DFT results

Crystal	Symmetry	Case	Theory	Remark	Result	experiment
Hf2Pd4ZnAl	No. 164	-	DFT-r2SCAN	-	permittivity at 633 nm (ε1) -0.76; permittivity at 633 nm (ε2) 7.5	-
HfZrO4	Pc	Si on Hf's site next to a vacancy of Zr, an ordered alloy	DFT-HSE06	Si_Hf–v_Zr(-4) may not be converged; Si_Hf–v_Zr can rearrange into a lower defect; shallow levels aren't counted	lowest stable charge -4 e	-
GaAl2As3	No. 9	-	GW (G0W0 from r2SCAN)	-	calculated least direct gap 2.61 eV; quasiparticle weight at valence top 0.78; quasiparticle weight at conduction bottom 0.80; calculated band gap with spin-orbit coupling 2.30 eV; calculated least direct gap with spin-orbit coupling 2.51 eV	-
YZnGa	No. 44	-	DFT-r2SCAN	-	reflectance (450 nm) 41 %; reflectance (550 nm) 41 %; reflectance (633 nm) 53 %; reflectance (650 nm) 56 %	-
YPtP	P63/mmc	-	DFT-r2SCAN	-	mean interband ε2 from 800 to 2500 nm 19	-
CuAg2NbS3Te	No. 9	-	PET-MAD-S 1.6 (machine-learned potential)	-	shear modulus (Hill average) 11.97 GPa; Young's modulus (Hill average) 31.01 GPa; highest zone-centre vibration of the computed cell 410.8 cm⁻¹; energy relative to the Cm order with 67% unlike pairs 13.10 meV/atom; Poisson's ratio (Hill average) 0.295; longitudinal speed of sound in a polycrystal 2.960 km/s	-
ZnSnGe2O6	No. 15	-	DFT-r2SCAN	-	energy above hull 106 meV/atom; cohesive energy 4.57 eV/atom; density 4.82 g/cm³; formation energy with spin-orbit coupling -1.610 eV/atom	-
CdGa4As4Se	No. 160	-	DFT-r2SCAN	signs depend on the cell's orientation	piezoelectric stress coefficient (e15) 0.06 C/m²; piezoelectric stress coefficient (e22) 0.12 C/m²; piezoelectric stress coefficient (e31) 0.03 C/m²; piezoelectric stress coefficient (e33) -0.16 C/m²	-
NiTi2O2(PO4)2	No. 14	-	r2SCAN+U	-	magnetisation 0.14 T	-
CaSn2O3	No. 62	nanosheet, 2 layers	DFT (LDA)	-	cleavage energy 0.31 J/m²	-
Heusler Co2FeGe	-	-	B3LYP	-	lattice constant a 5.789 Å	a = 5.738 Å (Heusler)
Eu2Mg3H10	No. 12	-	DFT-r2SCAN	-	energy above hull 14 meV/atom; cohesive energy 2.62 eV/atom; density 3.89 g/cm³	-
In3GaAs3Sb	No. 123	-	BEEF-vdW	-	reflectance at 589 nm 72.14 %; refractive index at 589 nm 3.005; extinction coefficient at 589 nm 5.207; refractive index at 193 nm 0.982; extinction coefficient at 193 nm 1.974	-
FeAl5	No. 189	spins ferromagnetic	DFT-PBEsol	-	volume 14.2 Å³ per atom	-
La5Pt2Ag	No. 140	-	DFT-r2SCAN	-	site moments (Ag) 0.06 μB	-
AlV3O9	No. 15	-	DFT-r2SCAN	-	electron mass (at 7° from c) 3.6 m_e; electron mass (at 7° from the normal to the bc plane) 8.1 m_e; electron mass (along b) 8.2 m_e	-
Tl2Y2TiS6	No. 12	-	r2SCAN+rVV10 shifted to the HSE06 gap	-	refractive index at long wavelengths 2.73; electronic permittivity 7.43; refractive index at 589 nm 3.24; birefringence at long wavelengths 0.178; birefringence at 589 nm 0.467; onset of direct absorption at 1 per μm 1.71 eV	-
AgCrS2 (silver chromium disulfide)	No. 166	-	r2SCAN + spin-orbit coupling	-	magnetic anisotropy constant -0.34 MJ/m³; magnetic anisotropy energy -0.17 meV per magnetic atom	-
P-6m2 WC(11-20) on P212121 As2O5(110), fit 4	-	-	r2SCAN+rVV10	this method failed a lab check: work of separation	work of separation 3.21 J/m²	-
Mg2Pt	No. 62	-	DFT-r2SCAN	-	plasma frequency 6.05 eV; rms Fermi velocity 9.25 ×10⁵ m/s; resistivity times mean free path 13.0 ×10⁻¹⁶ Ω m²; lowest plasma frequency 5.75 eV; highest plasma frequency 6.39 eV; resistivity times mean free path along best axis 12.0 ×10⁻¹⁶ Ω m²	-
Ca3.5Sr0.5IrO6	R-3c	random alloy	DFT-r2SCAN	-	mean sizes of spin moments in atomic spheres (Ir) 0.46 μB; mean sizes of spin moments in atomic spheres (O) 0.06 μB	-
platinum cobalt oxide delafossite	-	-	r2SCAN+U	-	plasma frequency 4.88 eV; rms Fermi velocity 10.4 ×10⁵ m/s; resistivity times mean free path 22.0 ×10⁻¹⁶ Ω m²; highest plasma frequency 5.98 eV; resistivity times mean free path along best axis 14.7 ×10⁻¹⁶ Ω m²	-
Al2Ge2O7	P21/c	-	DFT-r2SCAN	-	density 4.14 g/cm³; energy above competing phases 73 meV/atom; cohesive energy 5.60 eV/atom	-
BaIn2Sn2	No. 139	-	DFT-r2SCAN	-	mean interband ε2 from 800 to 2500 nm 11	-
SrTiGe2O7	No. 5	-	DFT-r2SCAN	-	electron density of states mass 12 m_e; effective density of conduction states at 300 K 1e+21 per cm³; distance to the next conduction band 0.23 eV; hole mass 3.3 m_e; hole density of states mass 4.0 m_e; effective density of valence states at 300 K 2e+20 per cm³	-
SrRu2Ge2	No. 139	-	DFT-r2SCAN	-	states at the Fermi level per eV per atom of its element (Sr 4d) 0.24; states at the Fermi level per eV per atom of its element (Ru 4d) 0.50; states at the Fermi level per eV per atom of its element (Ge 4s) 0.033; states at the Fermi level per eV per atom of its element (Ge 4p) 0.20	-
InAlSe2	C2/c	electrons	r2SCAN + spin-orbit coupling	The undoped crystal's own electrons and holes change the coefficient by 10 μV/K or more up to 10¹⁸ per cm³ at 600 K and up to 10¹⁹ at 900 K, and the second set's often at heavier doping and lower temperature too. Those values hang on the gap, and on giving electrons and holes the same relaxation time. r2SCAN usually makes a gap too narrow. HSE06 gives these bands a gap of 0.56 eV	highest power factor over relaxation time (with a coefficient of at least 100 microvolt per K, 600 K) 8.7 ×10¹⁰ W/(m K² s); highest power factor over relaxation time (with a coefficient of at least 100 microvolt per K, 900 K) 19 ×10¹⁰ W/(m K² s)	-
HfNi3Si4	No. 6	-1.5% biaxial strain in the (010) plane	DFT-HSE06	-	density of states within about 0.2 eV of the Fermi level 0.275 states/eV per atom	-
VOs	No. 221	Mössbauer hyperfine parameters of 189Os	DFT-r2SCAN	-	isomer shift against a source of ¹⁸⁹Ir (Os) -1.07 mm/s; quadrupole coupling (Os) 0.00 mm/s	-
YPd4Pt	C2/m	-	DFT-r2SCAN	-	elastic constant (C44) 55.0 GPa; elastic constant (C55) 44.6 GPa; elastic constant (C66) 54.8 GPa; elastic constant (C15) 22.5 GPa; elastic constant (C25) -23.4 GPa; elastic constant (C35) 2.0 GPa	-
CsPtTeO6	No. 149	-	DFT-r2SCAN	-	bulk over shear modulus 2.52; longitudinal sound speed 3.88 km/s; transverse sound speed 1.97 km/s; mean sound speed 2.21 km/s; Debye temperature 251 K; minimum lattice thermal conductivity 0.63 W/(m K)	-
YAl7N8	No. 8	electron self-trapping	DFT-r2SCAN	no self-trapped carrier was found	trapping energy 0.00 eV	-